Calculated properties

With a learned potential, on a structure that the potential relaxed and DFT didn't, we obtain for hafnium tin nitride (HfSnN2) [R3m] a mean atomic volume of the structure optimised with a machine-learned potential and not with DFT of 15.02 Å³ per atom, a ΔEf with both energy and relaxation from an ML potential instead of DFT of -0.732 eV/atom and an energy relative to competing phases from a machine-learning potential, on a geometry optimized with the potential but not with DFT of 318 meV per atom.